Computed values

Task: estimate the r2SCAN+rVV10 result for a (10-12)-oriented BaAuP surface [No. 194] (top layer AuP, then 2 Ba).
Answer: surface energy 0.76 J/m²

Task: estimate the r2SCAN+rVV10 result for a (10-12)-oriented BaMg2P2 surface [No. 164].
Answer: surface energy 0.85 J/m²